Simulation summary

r2SCAN+rVV10 predicts that PbRb₂Se₄U in P2/m has an energy of formation of -1.4 eV per atom. r²SCAN gives BaGa₄Pt₂Rh in R3̄m an interband ε2 (3 eV) of 8.1 and an interband ε2 (5 eV) of 7.4. GGA-PBEsol gives CeFeGe₃ in I4mm (at p = 7.5 GPa) a volume of 17 Å³ per atom. r2SCAN+rVV10 predicts that C12H14ClN5O4 in P-1 has an energy above hull of 235 meV/atom, a cohesive energy of 4.79 eV/atom and a density of 1.66 g/cm³. r²SCAN predicts that calcium indate in Fd3̄m (using the CaY₂O₄ cell parameters) (remark: without LO-TO splitting) has a top optical phonon of 525 cm⁻¹. r2SCAN+rVV10 predicts that Al₃Sc (111) on AlF₃ (112̄0) (rhombohedral trifluoride structure) (remark: this method failed a lab check: a work of adhesion's change between two substrates) has a work of separation of 0.38 J/m², a work of adhesion (at most twice the metal's surface energy) of 0.38 J/m² and a contact angle of 138 degrees. r2SCAN+rVV10 gives Ti(0001) on YOF(0001) (rhombohedral oxyfluoride structure) a spacing of 1.23 Å. BLYP gives P₂S₈Zn₃ in P4̄n2 an energy of formation of -0.5 eV per atom.